Calculated properties

| formula | space group | functional | result |
|---|---|---|---|
| K3MnO3 | P21/c | r²SCAN+U | EFG tensor eigenvalue Vzz for Mn 4.68 ×10²¹ V/m²; asymmetry parameter of the electric field gradient at Mn 0.20; Mn NQCC (absolute value) 37.3 MHz; frequency of the uppermost Mn NQR line 11.1 MHz |
| Sc3As | Cmcm | r2SCAN meta-GGA | EFG tensor eigenvalue Vzz for As -5.10 ×10²¹ V/m²; asymmetry parameter of the electric field gradient at As 0.80; As NQCC (absolute value) 38.4 MHz; frequency of the uppermost As NQR line 21.1 MHz |
| Li2FeV(PO4)2(OH)2 | P-1 | r²SCAN+U | EFG tensor eigenvalue Vzz for Li 0.119 ×10²¹ V/m²; asymmetry parameter of the electric field gradient at Li 0.92; Li NQCC (absolute value) 0.115 MHz; frequency of the uppermost Li NQR line 0.065 MHz; EFG tensor eigenvalue Vzz for Fe 2.45 ×10²¹ V/m²; asymmetry parameter of the electric field gradient at Fe 0.62 |
| Ta2NbRh | P42/mmc | r2SCAN meta-GGA | EFG tensor eigenvalue Vzz for Ta 16.6 ×10²¹ V/m²; asymmetry parameter of the electric field gradient at Ta 0.37; Ta NQCC (absolute value) 1276 MHz; frequency of the uppermost Ta NQR line 270 MHz; EFG tensor eigenvalue Vzz for Nb 11.1 ×10²¹ V/m²; asymmetry parameter of the electric field gradient at Nb 0.00 |
| Ba3AlS5 | I4/mcm | r²SCAN+rVV10 | EFG tensor eigenvalue Vzz for Al -0.65 ×10²¹ V/m²; asymmetry parameter of the electric field gradient at Al 0.00; Al NQCC (absolute value) 2.30 MHz; frequency of the uppermost Al NQR line 0.691 MHz |
| Hf3Ge | I-4 | r2SCAN meta-GGA | EFG tensor eigenvalue Vzz for Ge 4.57 ×10²¹ V/m²; asymmetry parameter of the electric field gradient at Ge 0.42; Ge NQCC (absolute value) 21.7 MHz; frequency of the uppermost Ge NQR line 3.56 MHz |
| NaAgThBr6 | P42nm | r²SCAN+rVV10 | EFG tensor eigenvalue Vzz for Na 0.006 ×10²¹ V/m²; asymmetry parameter of the electric field gradient at Na 0.22; Na NQCC (absolute value) 0.016 MHz; frequency of the uppermost Na NQR line 0.008 MHz; EFG tensor eigenvalue Vzz for Ag 0.62 ×10²¹ V/m²; asymmetry parameter of the electric field gradient at Ag 0.22 |
| Cu3As | Pm-3m | r2SCAN meta-GGA | EFG tensor eigenvalue Vzz for Cu -1.56 ×10²¹ V/m²; asymmetry parameter of the electric field gradient at Cu 0.00; Cu NQCC (absolute value) 8.32 MHz; frequency of the uppermost Cu NQR line 4.16 MHz; EFG tensor eigenvalue Vzz for As 0.00 ×10²¹ V/m² |
| Co5Al4Si | P4/mmm | r2SCAN meta-GGA | EFG tensor eigenvalue Vzz for Si -0.99 ×10²¹ V/m²; asymmetry parameter of the electric field gradient at Si 0.00 |
| Mg2TaPt9 | P4/mmm | r2SCAN meta-GGA | EFG tensor eigenvalue Vzz for Mg 0.12 ×10²¹ V/m²; asymmetry parameter of the electric field gradient at Mg 0.00; Mg NQCC (absolute value) 0.587 MHz; frequency of the uppermost Mg NQR line 0.176 MHz; EFG tensor eigenvalue Vzz for Ta -3.14 ×10²¹ V/m²; asymmetry parameter of the electric field gradient at Ta 0.00 |
| SrAu2S4 | I41/a | r2SCAN meta-GGA | EFG tensor eigenvalue Vzz for Sr 0.91 ×10²¹ V/m²; asymmetry parameter of the electric field gradient at Sr 0.00; Sr NQCC (absolute value) 6.67 MHz; frequency of the uppermost Sr NQR line 1.11 MHz; EFG tensor eigenvalue Vzz for S -17.6 ×10²¹ V/m²; asymmetry parameter of the electric field gradient at S 0.72 |
| CH5N5O6PbS | P-1 | r²SCAN+rVV10 | EFG tensor eigenvalue Vzz for Pb -40.7 ×10²¹ V/m²; asymmetry parameter of the electric field gradient at Pb 0.36; EFG tensor eigenvalue Vzz for C 2.70 ×10²¹ V/m²; asymmetry parameter of the electric field gradient at C 0.40; EFG tensor eigenvalue Vzz for S 20.7 ×10²¹ V/m²; asymmetry parameter of the electric field gradient at S 0.43 |
| TmScIn2Te4 | P2/m | r²SCAN+rVV10 | EFG tensor eigenvalue Vzz for Sc -0.55 ×10²¹ V/m²; asymmetry parameter of the electric field gradient at Sc 0.14; Sc NQCC (absolute value) 2.93 MHz; frequency of the uppermost Sc NQR line 0.627 MHz |
| Fr3Rb2(O2)4 | C2/m | r²SCAN+rVV10 | EFG tensor eigenvalue Vzz for Rb -6.89 ×10²¹ V/m²; asymmetry parameter of the electric field gradient at Rb 0.51; Rb NQCC (absolute value) 22.2 MHz; frequency of the uppermost Rb NQR line 11.6 MHz |
| HfTaMo | Imma | r2SCAN meta-GGA | EFG tensor eigenvalue Vzz for Hf 3.45 ×10²¹ V/m²; asymmetry parameter of the electric field gradient at Hf 0.28; Hf NQCC (absolute value) 281 MHz; frequency of the uppermost Hf NQR line 59.7 MHz; EFG tensor eigenvalue Vzz for Ta -4.42 ×10²¹ V/m²; asymmetry parameter of the electric field gradient at Ta 0.35 |
| WCrRhIr | Pmmm | r2SCAN meta-GGA | EFG tensor eigenvalue Vzz for W 4.72 ×10²¹ V/m²; EFG tensor eigenvalue Vzz for Cr -0.62 ×10²¹ V/m²; Cr NQCC (absolute value) 2.23 MHz; frequency of the uppermost Cr NQR line 1.14 MHz |
| La2RuInC | P4/mmm | r2SCAN meta-GGA | EFG tensor eigenvalue Vzz for La -23.2 ×10²¹ V/m²; asymmetry parameter of the electric field gradient at La 0.46; La NQCC (absolute value) 115 MHz; frequency of the uppermost La NQR line 24.2 MHz; EFG tensor eigenvalue Vzz for Ru -25.3 ×10²¹ V/m²; asymmetry parameter of the electric field gradient at Ru 0.00 |
| K2ZnPu3O12 | P-1 | r²SCAN+U | EFG tensor eigenvalue Vzz for K -0.29 ×10²¹ V/m²; asymmetry parameter of the electric field gradient at K 0.95; K NQCC (absolute value) 0.418 MHz; frequency of the uppermost K NQR line 0.239 MHz; EFG tensor eigenvalue Vzz for Zn 2.84 ×10²¹ V/m²; asymmetry parameter of the electric field gradient at Zn 0.48 |
| K2ZrGe2O7 | C2/c | r2SCAN meta-GGA | EFG tensor eigenvalue Vzz for K 1.72 ×10²¹ V/m²; asymmetry parameter of the electric field gradient at K 0.16; K NQCC (absolute value) 2.51 MHz; frequency of the uppermost K NQR line 1.26 MHz; EFG tensor eigenvalue Vzz for Zr -3.39 ×10²¹ V/m²; asymmetry parameter of the electric field gradient at Zr 0.99 |
| Pt2TaAl | P4/mmm | r2SCAN meta-GGA | EFG tensor eigenvalue Vzz for Ta 5.82 ×10²¹ V/m²; asymmetry parameter of the electric field gradient at Ta 0.00; Ta NQCC (absolute value) 446 MHz; EFG tensor eigenvalue Vzz for Al 0.10 ×10²¹ V/m²; asymmetry parameter of the electric field gradient at Al 0.00 |
| C20H22Mo2N2O8 | P-1 | r²SCAN+rVV10 | EFG tensor eigenvalue Vzz for N -8.49 ×10²¹ V/m²; asymmetry parameter of the electric field gradient at N 0.27; N NQCC (absolute value) 4.19 MHz; frequency of the uppermost N NQR line 3.43 MHz; EFG tensor eigenvalue Vzz for Mo 5.52 ×10²¹ V/m²; asymmetry parameter of the electric field gradient at Mo 0.33 |
| Tl3Ce3US8 | R-3m | r²SCAN+rVV10 | EFG tensor eigenvalue Vzz for Tl -6.36 ×10²¹ V/m²; asymmetry parameter of the electric field gradient at Tl 0.17 |
| FePdAgAu | P4mm | r2SCAN meta-GGA | EFG tensor eigenvalue Vzz for Ag -0.75 ×10²¹ V/m²; asymmetry parameter of the electric field gradient at Ag 0.00 |
| CsAgTcCl6 | P-31c | r²SCAN+rVV10 | EFG tensor eigenvalue Vzz for Cs -5.95 ×10²¹ V/m²; asymmetry parameter of the electric field gradient at Cs 0.00; Cs NQCC (absolute value) 0.494 MHz; frequency of the uppermost Cs NQR line 0.106 MHz; EFG tensor eigenvalue Vzz for Ag 2.62 ×10²¹ V/m²; asymmetry parameter of the electric field gradient at Ag 0.00 |
| Ba4RuIr2O10 | Cmc21 | r2SCAN meta-GGA | EFG tensor eigenvalue Vzz for Ru -1.86 ×10²¹ V/m²; Ru NQCC (absolute value) 20.7 MHz; frequency of the uppermost Ru NQR line 6.22 MHz |
| SrAgInSn2 | I-4m2 | r2SCAN meta-GGA | EFG tensor eigenvalue Vzz for Sr 1.51 ×10²¹ V/m²; asymmetry parameter of the electric field gradient at Sr 0.00; Sr NQCC (absolute value) 11.2 MHz; frequency of the uppermost Sr NQR line 1.86 MHz; EFG tensor eigenvalue Vzz for Ag -3.93 ×10²¹ V/m²; asymmetry parameter of the electric field gradient at Ag 0.00 |
| Zr3IrPdAuZn3 | P-6 | r2SCAN meta-GGA | EFG tensor eigenvalue Vzz for Zr 4.37 ×10²¹ V/m²; asymmetry parameter of the electric field gradient at Zr 0.28; Zr NQCC (absolute value) 18.6 MHz; frequency of the uppermost Zr NQR line 5.50 MHz; EFG tensor eigenvalue Vzz for Pd 13.1 ×10²¹ V/m²; asymmetry parameter of the electric field gradient at Pd 0.00 |
| MgAg5Au6 | Cmmm | r2SCAN meta-GGA | EFG tensor eigenvalue Vzz for Mg -0.36 ×10²¹ V/m²; asymmetry parameter of the electric field gradient at Mg 0.82; Mg NQCC (absolute value) 1.74 MHz; frequency of the uppermost Mg NQR line 0.473 MHz |
| NaAcTiO4 | P4/nmm | r2SCAN meta-GGA | EFG tensor eigenvalue Vzz for Na -0.68 ×10²¹ V/m²; asymmetry parameter of the electric field gradient at Na 0.00; Na NQCC (absolute value) 1.72 MHz; frequency of the uppermost Na NQR line 0.858 MHz; EFG tensor eigenvalue Vzz for Ac -22.6 ×10²¹ V/m²; asymmetry parameter of the electric field gradient at Ac 0.00 |
| Sr5Rh2Bi | I4/mcm | r2SCAN meta-GGA | EFG tensor eigenvalue Vzz for Rh -2.90 ×10²¹ V/m²; asymmetry parameter of the electric field gradient at Rh 0.02; EFG tensor eigenvalue Vzz for Bi 3.16 ×10²¹ V/m²; asymmetry parameter of the electric field gradient at Bi 0.00; Bi NQCC (absolute value) 32.3 MHz; frequency of the uppermost Bi NQR line 5.38 MHz |
| UCr2Si2 | I4/mmm | r2SCAN meta-GGA | EFG tensor eigenvalue Vzz for Cr 1.87 ×10²¹ V/m²; asymmetry parameter of the electric field gradient at Cr 0.00; Cr NQCC (absolute value) 6.77 MHz; frequency of the uppermost Cr NQR line 3.38 MHz; EFG tensor eigenvalue Vzz for Si 2.32 ×10²¹ V/m²; asymmetry parameter of the electric field gradient at Si 0.29 |
| BaYS2 | R-3m | r²SCAN+rVV10 | EFG tensor eigenvalue Vzz for S -0.48 ×10²¹ V/m²; asymmetry parameter of the electric field gradient at S 0.00; S NQCC (absolute value) 0.804 MHz; frequency of the uppermost S NQR line 0.402 MHz |